First-principles data

Ag1 Ce1 F6 Rb2 (P21/c) by r2SCAN+U -> calculated direct band gap 1.57 eV